When B3W4 (Pc, no. 7) is calculated with DFT-r2SCAN, the unit cell volume (14 atoms) is 160.2 Å³.